With r²SCAN, we obtain for In2Au4Mg2Ba3 (No. 164) a hyperbolic bandwidth of 0.00 eV and an average interband dielectric loss factor ε″ over the 800–2500 nm band of 30. With r2SCAN+rVV10, we obtain for Bi2In3La (No. 15) a hyperbolic bandwidth of 0.00 eV and an average interband dielectric loss factor ε″ over the 800–2500 nm band of 67. With r²SCAN, we obtain for BiSn2Au3 (No. 11) a hyperbolic bandwidth of 0.00 eV and an average interband dielectric loss factor ε″ over the 800–2500 nm band of 69. Calculations on Sn2Ni9S2 (No. 119) with r²SCAN yield a hyperbolic bandwidth of 0.00 eV and an average interband dielectric loss factor ε″ over the 800–2500 nm band of 49.